Pd5Al IMC
functional: DFT-r2SCAN
relative volume of formation: -3.07 %
formation enthalpy ΔHf: -274.2 kJ/mol
energy above competing phases: -31.8 kJ/mol

Pb-substituted AgAl (2 of 10 Al sites)
functional: DFT-r2SCAN
remark: it fails the test of stability
relative volume of formation: 3.13 %
formation enthalpy ΔHf: 0.0666 eV/atom
energy above competing phases: 0.086 eV/atom

Fe4Al13 IMC
functional: DFT-r2SCAN
relative volume of formation: -6.60 %
formation enthalpy ΔHf: -313 kJ/mol
energy above competing phases: -99 kJ/mol
Young's modulus: 211 GPa
incompressibility: 136 GPa
shear modulus (μ): 85 GPa

Sb-substituted Pd2Sn (1 of 8 Sn sites)
functional: DFT-r2SCAN
relative volume of formation: -12.59 %
formation enthalpy ΔHf: -0.5561 eV/atom
energy above competing phases: 0.0067 eV/atom

AgAl in which Au and Ga respectively replace 2 of 10 Ag and 2 of 10 Al atoms
functional: DFT-r2SCAN
remark: it fails the test of stability
relative volume of formation: -1.92 %
formation enthalpy ΔHf: -0.0569 eV/atom
energy above competing phases: 0.101 eV/atom

Au3In IMC
functional: DFT-r2SCAN
relative volume of formation: -6.77 %
formation enthalpy ΔHf: -54.4 kJ/mol
energy above competing phases: 0.60 kJ/mol

Ni3In in which Pt and Al respectively replace 2 of 18 Ni and 2 of 6 In atoms
functional: DFT-r2SCAN
relative volume of formation: -10.2 %
formation enthalpy ΔHf: -0.212 eV/atom
energy above competing phases: 0.081 eV/atom

Au3In2 with Ag on 5 of 12 Au sites
functional: DFT-r2SCAN
relative volume of formation: 1.02 %
formation enthalpy ΔHf: -0.1946 eV/atom
energy above competing phases: 0.0034 eV/atom

Ni3Sn2 in which Zn and Sb respectively replace 1 of 12 Ni and 2 of 8 Sn atoms
functional: DFT-r2SCAN
relative volume of formation: -15.5 %
formation enthalpy ΔHf: -0.232 eV/atom
energy above competing phases: 0.031 eV/atom

Ni5Ga3 IMC
functional: DFT-r2SCAN
relative volume of formation: -16.5 %
formation enthalpy ΔHf: -276.8 kJ/mol
energy above competing phases: -3.12 kJ/mol
Young's modulus: 198 GPa
incompressibility: 187 GPa
shear modulus (μ): 75 GPa

Ni3Al4 with Ag on 10 of 24 Ni sites
functional: DFT-r2SCAN
remark: it fails the test of stability
relative volume of formation: -0.917 %
formation enthalpy ΔHf: -0.350 eV/atom
energy above competing phases: 0.060 eV/atom

NiSb2 with Co on 2 of 8 Ni sites and Bi on 3 of 16 Sb sites
functional: DFT-r2SCAN
remark: it fails the test of stability
relative volume of formation: -15.2 %
formation enthalpy ΔHf: -0.127 eV/atom
energy above competing phases: 0.053 eV/atom

Ni3Sn4 in which Cu and Sb respectively replace 3 of 9 Ni and 6 of 12 Sn atoms
functional: DFT-r2SCAN
remark: it fails the test of stability
relative volume of formation: -12.86 %
formation enthalpy ΔHf: -0.1053 eV/atom
energy above competing phases: 0.0710 eV/atom

Zn-substituted Ni2In3 (1 of 8 Ni sites)
functional: DFT-r2SCAN
relative volume of formation: -10.8 %
formation enthalpy ΔHf: -0.186 eV/atom
energy above competing phases: 0.020 eV/atom

Cu6Sn5 with In on 5 of 10 Sn sites
functional: DFT-r2SCAN
relative volume of formation: -5.89 %
formation enthalpy ΔHf: -0.0632 eV/atom
energy above competing phases: -0.023 eV/atom

Cu11Sb3 in which Au and Al respectively replace 11 of 22 Cu and 3 of 6 Sb atoms
functional: DFT-r2SCAN
remark: it fails the test of stability
relative volume of formation: -4.82 %
formation enthalpy ΔHf: -0.0735 eV/atom
energy above competing phases: 0.059 eV/atom

Cu3Al with Fe on 4 of 18 Cu sites and Bi on 3 of 6 Al sites
functional: DFT-r2SCAN
remark: it fails the test of stability
relative volume of formation: -8.06 %
formation enthalpy ΔHf: 0.110 eV/atom
energy above competing phases: 0.21 eV/atom

Pd5Al3 IMC
functional: DFT-r2SCAN
relative volume of formation: -6.60 %
formation enthalpy ΔHf: -664.8 kJ/mol
energy above competing phases: 0.232 kJ/mol

Ga-substituted NiZn (3 of 10 Zn sites)
functional: DFT-r2SCAN
relative volume of formation: -11.51 %
formation enthalpy ΔHf: -0.3066 eV/atom
energy above competing phases: -0.0089 eV/atom

PdAl2 IMC
functional: DFT-r2SCAN
relative volume of formation: 9.94 %
formation enthalpy ΔHf: -184.5 kJ/mol
energy above competing phases: 11.4 kJ/mol
Young's modulus: 106 GPa
incompressibility: 120 GPa
shear modulus (μ): 39 GPa

NiIn in which Fe and Al respectively replace 6 of 12 Ni and 6 of 12 In atoms
functional: DFT-r2SCAN
remark: it fails the test of stability
relative volume of formation: 0.37 %
formation enthalpy ΔHf: -0.1438 eV/atom
energy above competing phases: 0.1944 eV/atom

CoSn2 with Cu on 3 of 8 Co sites
functional: DFT-r2SCAN
relative volume of formation: -13.80 %
formation enthalpy ΔHf: 0.0430 eV/atom
energy above competing phases: 0.0610 eV/atom

Ag9In4 IMC
functional: DFT-r2SCAN
relative volume of formation: -6.21 %
formation enthalpy ΔHf: -70.3 kJ/mol
energy above competing phases: -18.3 kJ/mol
Young's modulus: 99.800 GPa
incompressibility: 88.3 GPa
shear modulus (μ): 38.0 GPa

Cu6Sn5 in which Au and Bi respectively replace 6 of 12 Cu and 3 of 10 Sn atoms
functional: DFT-r2SCAN
relative volume of formation: -4.14 %
formation enthalpy ΔHf: -0.0513 eV/atom
energy above competing phases: 0.060 eV/atom